Crystal	Symmetry	Method	Remark	net magnetisation [μB per formula unit]
PbRuF₆	P1̄, No. 2	r2SCAN	the magnetic order is undecided	2.0
HfVS₄	P4̄m2, No. 115	PBE	another spin order may be lower	1.04
RbMnP	P4/nmm	r2SCAN+rVV10	-	0.00
CaZn2Ge2	I4/mmm	PBE	-	0.00
Ba2N2Te	C2/c	r2SCAN+rVV10	-	0.00
Cu₂PdCo₄Ni	P4/mmm, No. 123	PBEsol	another spin order may be lower	7.60
Cs₄PtTe	Pmn2₁, No. 31	r2SCAN+rVV10	-	0.00
CrAs₂O₇	P1̄, No. 2	r2SCAN	-	2.0